## SrEuIr4Ge4 [Cmmm]
DFT-LDA results
remark: another spin order may be lower
total magnetic moment per formula unit: 6.85 μB

## MgMoN2 [P63/mmc]
HSE06 hybrid DFT results
net moment: 0.00 μB/formula unit

## SnO2 (tin(IV) oxide) [Fd-3m]
r2SCAN meta-GGA results
net moment per formula unit: 0.00 μB

## La2GeF2 [P-3m1]
r2SCAN meta-GGA results
total magnetic moment: 0.00 μB per formula unit